Calculated properties

* monoclinic Ni8Al4BiSb3 (Cm): DFT (LDA) unit cell volume 454.2 Å³, number of formula units Z 2
* orthorhombic ScBN2 (Cmm2): rev-vdW-DF2 unit cell volume (8 atoms) 106.1 Å³
* orthorhombic Cu2Au (Immm): DFT (r2SCAN) unit cell volume 81.34 Å³, number of atoms in the cell 6
* NbTaGe (P4/nmm): DFT-PBEsol unit cell volume (Z = 2) 101.4 Å³
* orthorhombic BaCe2EuO6 (Pmn21): hybrid DFT (HSE06) unit cell volume (Z = 2) 325.8 Å³
* BaSiO3 (P-1): DFT (r2SCAN) unit cell volume 486.9 Å³, number of atoms in the cell 30, volume per atom 16.23 Å³
* orthorhombic CaMg2Cu2 (Cmc21): PET-OMAD-S (machine-learned potential) unit cell volume 403.1 Å³, number of atoms in the cell 20
* monoclinic Cs4TlPb2BiO6 (P21): hybrid DFT (HSE06) unit cell volume (Z = 2) 782.0 Å³
* tetragonal Y2ScInN (P4/mmm): WC unit cell volume (5 atoms) 101.1 Å³
* InSbSe3 (R3m): DFT (LDA) unit cell volume (hexagonal axes) 380.8 Å³, number of atoms in the cell 15
* trigonal Ba3Bi2TeO9 (P-3c1): DFT (r2SCAN) unit cell volume 495.3 Å³, number of atoms in the cell 30
* CdPt2Si2 (C2/m): rev-vdW-DF2 unit cell volume 172.6 Å³, number of atoms in the cell 10
* triclinic CuCrO4 (copper(II) chromate) (P-1): r2SCAN+U+rVV10 unit cell volume 156.7 Å³, number of formula units Z 2, volume per atom 13.06 Å³
* tetragonal PbAu2O4 (I41/a): DFT (r2SCAN) unit cell volume (Z = 4) 402.1 Å³
* CrSn2TaO8 (Immm): DFT-PBEsol unit cell volume (Z = 4) 550.0 Å³
* trigonal TiPtS2Se2 (P-3m1): r2SCAN+D3(BJ) unit cell volume 121.9 Å³, number of formula units Z 1